First-principles data

Calculations on hcp Ho in P63/mmc with PBEsol (remark: 4f moments left out) yield a spin moment of Ho of 0.00 μB. Experimentally, it has an ordered moment of 9.7 μB (for Ho, approximate, conical spin arrangement about c axis, neutron diffraction).